NaCl-type NaI: calculated and measured properties

Bulk modulus
- calculated, vdW-DF-cx: 16.4 GPa
- calculated, PBE0: 15.9 GPa
- calculated, DFT-PBEsol: 17.12 GPa
- calculated, LAK: 19.4 GPa
- calculated, rVV10: 18.5 GPa
- calculated, B3LYP: 14.5 GPa
- calculated, r2SCANh: 17 GPa
- calculated, DFT-r2SCAN: 17.16 GPa
- calculated, PET-OMat, Reuss's bound at 300 K, on a structure that the potential relaxed and DFT didn't: 14.7 GPa
- calculated, DFT-PBE: 15.1 GPa
- calculated, DFT-HSE06: 15.7 GPa
- calculated, DFT (LDA): 20.84 GPa
- calculated, PBEsol, Reuss's bound at 300 K, on the crystal relaxed again in that: 14.3 GPa
- calculated, optB88-vdW: 17.6 GPa
- expt.: 15.1 GPa (rocksalt, 293 K)
- expt.: 14.5 GPa

Entropy at 300 K
- calculated, DFT-PBEsol: 97.7 J/(K mol NaI)
- calculated, DFT (LDA): 93.98 J/(K mol NaI)
- calculated, DFT-PBE: 101.1 J/(K mol NaI)
- calculated, PET-OMAD-S (machine-learned potential): 99.12 J/(K mol NaI)
- expt.: 98.5 J/(mol K) (standard entropy, 298 K)
- expt.: 98.53 J/(mol K) (standard entropy, 298 K)
- expt.: 98.49 J/(mol K) (standard entropy, 298 K)
- expt.: 99 J/(mol K) (standard entropy, cubic, 298 K)

Electronic dielectric constant
- calculated, r2SCANh: 3.1
- calculated, r2SCAN+rVV10 and r2SCAN: 3.21
- calculated, r2SCAN+rVV10 with independent particles and HSE06's gap, on the r2SCAN+rVV10 structure: 3.42
- calculated, DFT-r2SCAN: 3.16
- calculated, DFT-PBEsol: 3.478
- calculated, PBE+D3(BJ): 3.464
- calculated, r2SCAN shifted to the HSE06 gap + spin-orbit coupling: 3.42
- calculated, revPBE: 3.14
- calculated, DFT-PBE: 3.329
- calculated, AM05: 3.333
- calculated, DFT (LDA): 3.632
- calculated, DFT-HSE06: 3.14
- calculated, PBE0: 3.13
- calculated, r2SCAN+D3(BJ)-ATM: 3.21
- expt.: 2.93 (square of refractive index)

Debye temperature
- calculated, DFT-PBE: 155 K
- calculated, r2SCANh: 169 K
- calculated, r2SCAN0: 169 K
- calculated, PBE0: 160 K
- calculated, optB86b-vdW: 166 K
- calculated, DFT (LDA): 172.2 K
- calculated, DFT-PBEsol: 160.8 K
- calculated, DFT-HSE06: 160 K
- calculated, revPBE: 145 K
- calculated, BEEF-vdW: 165 K
- calculated, PET-OMAD-S (machine-learned potential): 156.7 K
- calculated, RPBE: 144 K
- calculated, DFT-r2SCAN: 169 K
- calculated, vdW-DF-cx: 162 K
- expt.: 164 K (calorimetric, near 0 K, from T^3 law)
- expt.: 167 K (NaCl structure, 298 K, from elastic constants)
- expt.: 167.5 K (NaCl structure, 0 K, from elastic constants, low-temperature limit)
- expt.: 157 K (from elastic constants)

TO phonon
- calculated, PBE0: 108 cm⁻¹
- calculated, r2SCAN+D3: 126 cm⁻¹
- calculated, PET-OMat, harmonic, on a structure that the potential relaxed and DFT didn't: 101 cm⁻¹
- calculated, DFT-HSE06: 106 cm⁻¹
- calculated, vdW-DF-cx: 122 cm⁻¹
- calculated, revPBE: 87.2 cm⁻¹
- calculated, DFT-r2SCAN: 116 cm⁻¹
- calculated, DFT-PBEsol: 118 cm⁻¹
- calculated, r2SCAN+D4: 120 cm⁻¹
- calculated, DFT-PBE: 103 cm⁻¹
- calculated, optB88-vdW: 119 cm⁻¹
- calculated, SCAN: 119 cm⁻¹
- calculated, DFT (LDA): 131 cm⁻¹
- calculated, BEEF-vdW: 110 cm⁻¹
- expt.: 117 cm⁻¹ (infrared reflectivity oscillator fit)
- expt.: 120 cm⁻¹ (rock-salt, neutron scattering)
- expt.: 116 cm⁻¹ (NaCl type, infrared absorption)
- expt.: 115.7 cm⁻¹ (300 K)

C12
- calculated, DFT-HSE06: 8 GPa
- calculated, DFT-PBE: 7.92 GPa
- calculated, DFT (LDA): 8.95 GPa
- calculated, revTPSS: 6.4 GPa
- calculated, DFT-r2SCAN: 7.9 GPa
- calculated, LAK: 10.4 GPa
- calculated, r2SCAN+D4: 8 GPa
- calculated, HSEsol: 7.8 GPa
- calculated, DFT-PBEsol: 7.6 GPa
- calculated, OFR2: 8 GPa
- calculated, rev-vdW-DF2: 7.2 GPa
- calculated, optB86b-vdW: 7.1 GPa
- calculated, PBE0: 8 GPa
- calculated, BEEF-vdW: 7.7 GPa
- expt.: 9.12 GPa (cubic, single crystal)
- expt.: 8.8 GPa (NaCl structure, single crystal, 298 K, adiabatic, ultrasonic)